Computed values

* Al2Si3C3N2 (R3m): DFT (r2SCAN) cell volume (hexagonal axes) 311.4 Å³, number of atoms in the cell 30
* MgV2Nb2O9 (Cmc21): PBE+U cell volume 631.7 Å³, number of atoms in the cell 56
* Pd4AuSnAs2 (Immm): hybrid DFT (HSE06) cell volume (Z = 2) 271.3 Å³
* AlVO4 (aluminum vanadate) (P-42_1m): DFT (PBEsol) cell volume (Z = 2) 115.0 Å³, volume per atom 9.580 Å³
* Y2PdMn3Al4 (P-4m2): DFT (r2SCAN) cell volume 190.3 Å³, number of formula units Z 1
* SnV4O12 (C2): DFT (r2SCAN) cell volume 501.2 Å³, number of formula units Z 2, volume per atom 14.74 Å³
* KTlO (C2/m): PET-OMat-S (machine-learned potential) cell volume 299.2 Å³, number of atoms in the cell 12
* CaNiGe (P4/nmm): OFR2 cell volume (Z = 2) 112.1 Å³
* EuIr3Si2 (Imma): DFT (PBE) cell volume (24 atoms) 398.4 Å³, volume per atom 16.60 Å³
* Al8P2As3Sb3 (P3m1): MACE-MPA-0 (machine-learned potential) cell volume 397.7 Å³, number of atoms in the cell 16, volume per atom 24.85 Å³
* rammelsbergite (nickel diarsenide): TM cell volume 95.33 Å³, number of atoms in the cell 6
* bixbyite lutetium oxide: optB86b-vdW cell volume (Z = 16) 1119 Å³, volume per atom 13.99 Å³
* Mg6Ir11B5 (Pmm2): DFT (r2SCAN) cell volume 285.3 Å³, number of atoms in the cell 22, volume per atom 12.97 Å³
* Ca2RuRhN2 (Pmmm): DFT (r2SCAN) cell volume 94.78 Å³, number of atoms in the cell 6
* NaTlGa2Te4 (I422): r2SCAN+rVV10 cell volume 471.0 Å³, number of formula units Z 2
* Ti6InAlC2 (P4/mmm): DFT (r2SCAN) cell volume 147.9 Å³, number of formula units Z 1
* InTiAs2 (P3m1): PET-OMat-S (machine-learned potential) cell volume 108.4 Å³, number of formula units Z 1, volume per atom 27.11 Å³
* Sr2Ca4SnGeS8 (Cm): r2SCAN+rVV10 cell volume 776.0 Å³, number of formula units Z 2
* BeCu2GeS4 (I-4): PET-OMAD-S+D3(BJ) (machine-learned potential) cell volume 260.4 Å³, number of atoms in the cell 16
* HfZrSnC (P-6m2): hybrid DFT (HSE06) cell volume 140.7 Å³, number of atoms in the cell 8
* TiGe (Cmcm): TM cell volume (8 atoms) 125.7 Å³
* K2PdCd2Cl8 (C2/m): MACE-MPA-0 (machine-learned potential) cell volume 740.6 Å³, number of atoms in the cell 26, volume per atom 28.48 Å³
* In2Al2As3P (Fmm2): PET-OMat-S (machine-learned potential) cell volume 818.3 Å³, number of atoms in the cell 32
* TiSi (titanium monosilicide) (Cmmm): DFT (PBEsol) cell volume (Z = 2) 56.45 Å³